Calculated properties

DFT (r2SCAN) gives AgAlSiO4 (I-4) (remark: signs depend on the cell's orientation) an ionic Pockels tensor component r13^ion of 1.82 pm/V, an ionic Pockels tensor component r51^ion of 1.09 pm/V, an ionic Pockels tensor component r63^ion of -0.54 pm/V and an ionic Pockels tensor component r41^ion of -0.49 pm/V.

DFT (r2SCAN) gives Zr2ON2 (P1) an effective mass mn* for electrons 4° away from [101] of 0.63 mₑ, an electron effective mass m* along a direction tilted 21° from the reciprocal axis b* of 0.79 mₑ and an effective mass mn* for electrons 16° away from [11−1] of 0.82 mₑ.